Calculated properties

In2SbBr [Cm] | r2SCAN+D3(BJ) | volume of the conventional unit cell (Z = 6): 813.0 Å³